* Cu1 Hf6 Pd1 [I4/mmm]: DFT-r2SCAN plasma frequency 3.05 eV, rms Fermi velocity 3.07 ×10⁵ m/s, resistivity times mean free path 18.3 ×10⁻¹⁶ Ω m², lowest plasma frequency 2.85 eV, highest plasma frequency 3.15 eV, resistivity times mean free path along best axis 16.7 ×10⁻¹⁶ Ω m²
* Al1 Zr4 [I4/m]: DFT-r2SCAN plasma frequency 3.48 eV, rms Fermi velocity 2.94 ×10⁵ m/s, resistivity times mean free path 13.3 ×10⁻¹⁶ Ω m², lowest plasma frequency 3.35 eV, highest plasma frequency 3.72 eV, resistivity times mean free path along best axis 11.5 ×10⁻¹⁶ Ω m²
* Al2 Ir3 Mo1 [P4/mmm]: DFT-r2SCAN plasma frequency 5.06 eV, rms Fermi velocity 8.73 ×10⁵ m/s, resistivity times mean free path 17.3 ×10⁻¹⁶ Ω m², lowest plasma frequency 4.66 eV, highest plasma frequency 5.25 eV, resistivity times mean free path along best axis 15.9 ×10⁻¹⁶ Ω m²
* Al1 Bi1 Se2 [R-3m]: r2SCAN+rVV10 plasma frequency 4.59 eV, rms Fermi velocity 12.6 ×10⁵ m/s, resistivity times mean free path 29.6 ×10⁻¹⁶ Ω m², lowest plasma frequency 0.71 eV, highest plasma frequency 5.60 eV, resistivity times mean free path along best axis 19.9 ×10⁻¹⁶ Ω m²
* As1 Pt6 Sb1 Sr2 [Pmmn]: DFT-r2SCAN plasma frequency 3.94 eV, rms Fermi velocity 5.91 ×10⁵ m/s, resistivity times mean free path 21.0 ×10⁻¹⁶ Ω m², lowest plasma frequency 3.21 eV, highest plasma frequency 4.36 eV, resistivity times mean free path along best axis 18.1 ×10⁻¹⁶ Ω m²
* Mn1 Sc1 Sn1 [P-62m]: DFT-r2SCAN plasma frequency 1.16 eV, rms Fermi velocity 1.28 ×10⁵ m/s, resistivity times mean free path 50.1 ×10⁻¹⁶ Ω m², lowest plasma frequency 0.66 eV, highest plasma frequency 1.78 eV, resistivity times mean free path along best axis 22.1 ×10⁻¹⁶ Ω m²
* Fe2 Hf1 Nb1 [Fm-3m]: DFT-r2SCAN plasma frequency 3.81 eV, rms Fermi velocity 3.61 ×10⁵ m/s, resistivity times mean free path 12.9 ×10⁻¹⁶ Ω m²
* Pd2Zn [Pnma]: DFT-r2SCAN plasma frequency 4.47 eV, rms Fermi velocity 6.98 ×10⁵ m/s, resistivity times mean free path 18.0 ×10⁻¹⁶ Ω m², lowest plasma frequency 3.82 eV, highest plasma frequency 4.79 eV, resistivity times mean free path along best axis 15.2 ×10⁻¹⁶ Ω m²
* B3 Pt7 Rh1 [Cm]: DFT-r2SCAN plasma frequency 5.05 eV, rms Fermi velocity 5.40 ×10⁵ m/s, resistivity times mean free path 11.3 ×10⁻¹⁶ Ω m², lowest plasma frequency 4.44 eV, highest plasma frequency 5.70 eV, resistivity times mean free path along best axis 9.59 ×10⁻¹⁶ Ω m²
* Mo1 Zr2 [Fd-3m]: DFT-r2SCAN plasma frequency 2.11 eV, rms Fermi velocity 1.97 ×10⁵ m/s, resistivity times mean free path 24.1 ×10⁻¹⁶ Ω m²
* Fe6 Ga1 [R-3m]: DFT-r2SCAN plasma frequency 5.29 eV, rms Fermi velocity 5.34 ×10⁵ m/s, resistivity times mean free path 12.0 ×10⁻¹⁶ Ω m², lowest plasma frequency 4.88 eV, highest plasma frequency 5.48 eV, resistivity times mean free path along best axis 11.8 ×10⁻¹⁶ Ω m²
* B2 AuZn: DFT-r2SCAN plasma frequency 9.65 eV, rms Fermi velocity 15.6 ×10⁵ m/s, resistivity times mean free path 8.28 ×10⁻¹⁶ Ω m²
* Bi4 La2 Ni1 Rh1 [P-4m2]: r2SCAN+rVV10 plasma frequency 4.10 eV, rms Fermi velocity 5.07 ×10⁵ m/s, resistivity times mean free path 16.3 ×10⁻¹⁶ Ω m², lowest plasma frequency 2.26 eV, highest plasma frequency 4.76 eV, resistivity times mean free path along best axis 12.5 ×10⁻¹⁶ Ω m²
* In4GaBi3 [C2/m]: r2SCAN+rVV10 plasma frequency 6.52 eV, rms Fermi velocity 10.2 ×10⁵ m/s, resistivity times mean free path 12.8 ×10⁻¹⁶ Ω m², lowest plasma frequency 5.18 eV, highest plasma frequency 7.47 eV, resistivity times mean free path along best axis 10.2 ×10⁻¹⁶ Ω m²
* In7 Mg5 Sr1 [Imm2]: DFT-r2SCAN plasma frequency 5.12 eV, rms Fermi velocity 8.49 ×10⁵ m/s, resistivity times mean free path 16.7 ×10⁻¹⁶ Ω m², lowest plasma frequency 4.92 eV, highest plasma frequency 5.35 eV, resistivity times mean free path along best axis 15.3 ×10⁻¹⁶ Ω m²
* Ag1 Au1 B2 Pt6 [P6/mmm]: DFT-r2SCAN plasma frequency 5.72 eV, rms Fermi velocity 7.11 ×10⁵ m/s, resistivity times mean free path 11.3 ×10⁻¹⁶ Ω m², lowest plasma frequency 5.47 eV, highest plasma frequency 6.18 eV, resistivity times mean free path along best axis 10.0 ×10⁻¹⁶ Ω m²